{"formula": "LiYCr₂O₈", "sg": "No. 119", "xc": "DFT (r2SCAN)", "energy above hull [meV/atom]": 3, "cohesive energy [eV/atom]": 5.34, "density [g/cm³]": 3.57}
{"formula": "AcCoIrO6", "sg": "P312", "xc": "r2SCAN+U", "energy above hull [meV/atom]": 1, "density [g/cm³]": 7.93, "formation energy with spin-orbit coupling [eV/atom]": -1.822}
{"formula": "C₁₂H₂₈O₄P₂S₄", "sg": "No. 2", "xc": "r2SCAN+rVV10", "energy above hull [meV/atom]": 67, "cohesive energy [eV/atom]": 4.15, "density [g/cm³]": 1.41}
{"formula": "Li₆CdI₈", "sg": "No. 225", "xc": "r2SCAN+rVV10", "energy above hull [meV/atom]": 2, "cohesive energy [eV/atom]": 2.74, "density [g/cm³]": 4.54, "formation energy with spin-orbit coupling [eV/atom]": -1.218}
{"formula": "Cs₃Sm₂DySe₆", "sg": "No. 12", "xc": "r2SCAN+rVV10", "remark": "4f levels left out", "energy above hull [meV/atom]": 2, "density [g/cm³]": 5.65}
{"formula": "Na₈CmO₆", "sg": "No. 2", "xc": "DFT (r2SCAN)", "energy above hull [meV/atom]": 30, "cohesive energy [eV/atom]": 3.69, "density [g/cm³]": 4.29, "net moment [μB per formula unit]": 6, "formation energy with spin-orbit coupling [eV/atom]": -1.738}
{"formula": "CdNpTiO6", "sg": "P-31c", "xc": "DFT (r2SCAN)", "energy above hull [meV/atom]": 37, "cohesive energy [eV/atom]": 5.74, "density [g/cm³]": 6.99, "formation energy with spin-orbit coupling [eV/atom]": -2.756}
{"formula": "CuIn₅S₈", "sg": "No. 111", "xc": "DFT (r2SCAN)", "energy above hull [meV/atom]": 38, "cohesive energy [eV/atom]": 3.52, "density [g/cm³]": 4.26, "observed": "Cu0.5In2.5S4 (alloy, spinel, Fd-3m): density 4.85 g/cm³ (X-ray density)"}